Calculations on Cu₄Al₃GaO₈ [P-3m1] with GGA-PBEsol yield a volume of the unit cell of 162.4 Å³ and a number of formula units Z of 1.

With vdW-DF3-opt2, we obtain for InB₂AlN₄ [I-4] a volume of the unit cell (16 atoms) of 141.8 Å³.

With r2SCAN+rVV10, we obtain for Ni₄IrCu₉Ga₂ [Cmmm] a volume of the conventional unit cell (Z = 2) of 368.3 Å³.

With GGA-PBE, we obtain for WTiO₄ [Cmmm] a unit cell volume of 131.9 Å³ and a number of atoms in the cell of 12.